r2SCAN+rVV10 run on InSnTe (R-3m) finished: modulus of rigidity = 15 GPa, Young's modulus = 38 GPa
r2SCAN meta-GGA run on Hf3Ca2S8 (C2/m), at 300 kelvin finished: frequency at 50% cumulative lattice thermal conductivity = 35 cm-1, frequency at 90% cumulative lattice thermal conductivity = 96 cm-1